When rhombohedral VSn2S3Se3 in R3, rhombohedral is calculated with PBEsol+DMFT, the electronic specific heat coefficient Cel/T is 9.450 mJ/(mol K²). When tetragonal TiVO4 in I41md, tetragonal is calculated with PBEsol+DMFT, the electronic specific heat coefficient Cel/T is 42.942 mJ/(mol K²). We ran PBEsol+DMFT on V6GaPd in Pm-3 and found that its electronic specific heat coefficient Cel/T is 64.536 mJ/(mol K²). We ran PBEsol+DMFT on orthorhombic CaMn2NP in Cmcm, orthorhombic and found that its electronic specific heat coefficient Cel/T is 38.215 mJ/(mol K²). We ran PBEsol+DMFT on hexagonal TaTiVN3 in P-6, hexagonal and found that its electronic specific heat coefficient Cel/T is 4.794 mJ/(mol K²). When tetragonal SnMoSe4 in I41md, tetragonal is calculated with PBEsol+DMFT, the electronic specific heat coefficient Cel/T is 19.110 mJ/(mol K²). When cubic MgNi2Al in Fm-3m, cubic is calculated with PBEsol+DMFT, the electronic specific heat coefficient Cel/T is 5.728 mJ/(mol K²). We ran PBEsol+DMFT on trigonal LaRuN2 in P3121, trigonal (same cell size and shape as LaFeN2) and found that its electronic specific heat coefficient Cel/T is 8.524 mJ/(mol K²). We ran PBEsol+DMFT on cubic MoCu3Te4 in P-43m, cubic and found that its electronic specific heat coefficient Cel/T is 23.472 mJ/(mol K²). When orthorhombic TiMoPtAl5 in Pmm2, orthorhombic is calculated with PBEsol+DMFT, the electronic specific heat coefficient Cel/T is 12.416 mJ/(mol K²). We ran PBEsol+DMFT on hexagonal Ni6CoSb in P-6m2, hexagonal and found that its electronic specific heat coefficient Cel/T is 112.08 mJ/(mol K²). We ran PBEsol+DMFT on hexagonal palladium(II) sulfide (PdS) in P63/mmc, hexagonal and found that its electronic specific heat coefficient Cel/T is 2.354 mJ/(mol K²). When Sc2RuP in Amm2 is calculated with PBEsol+DMFT, the electronic specific heat coefficient Cel/T is 5.868 mJ/(mol K²). We ran PBEsol+DMFT on Ni8Zn in I4/mmm (-1% uniaxial strain along [110]) and found that its electronic specific heat coefficient Cel/T is 108.27 mJ/(mol K²). We ran PBEsol+DMFT on the (100) surface of ScRh2Si in I4/mmm (6.2 Å film) and found that its electronic specific heat coefficient Cel/T is 11.144 mJ/(mol K²). When a (001)-oriented orthorhombic NbPtAu surface in Cmcm, orthorhombic (11.6 Å slab) is calculated with PBEsol+DMFT, the electronic specific heat coefficient Cel/T is 6.837 mJ/(mol K²). When Heusler VCo2Al is calculated with PBEsol+DMFT, the electronic specific heat coefficient Cel/T is 37.280 mJ/(mol K²). When tetragonal Al4Co5 in I4/mmm, tetragonal is calculated with PBEsol+DMFT, the electronic specific heat coefficient Cel/T is 54.603 mJ/(mol K²). We ran PBEsol+DMFT on monoclinic Sr2CaCoS6 in P21/c, monoclinic and found that its electronic specific heat coefficient Cel/T is 69.27 mJ/(mol K²). We ran PBEsol+DMFT on orthorhombic ZrMoSi in Pnma, orthorhombic and found that its electronic specific heat coefficient Cel/T is 3.957 mJ/(mol K²). When monoclinic Co2Ni3Pd3 in P2/m, monoclinic is calculated with PBEsol+DMFT, the electronic specific heat coefficient Cel/T is 184.24 mJ/(mol K²). When orthorhombic CaCoS2 in Pmmn, orthorhombic is calculated with PBEsol+DMFT, the electronic specific heat coefficient Cel/T is 7.500 mJ/(mol K²). We ran PBEsol+DMFT on a (111)-oriented cubic Co3Si surface in Pm-3m, cubic (11.9 Å slab) and found that its electronic specific heat coefficient Cel/T is 46.88 mJ/(mol K²). We ran PBEsol+DMFT on monoclinic Fe2PdMn6 in C2/m, monoclinic (biaxial ε∥ = +0.8%, (001) plane) (remark: not the ground state) and found that its electronic specific heat coefficient Cel/T is 92.70 mJ/(mol K²).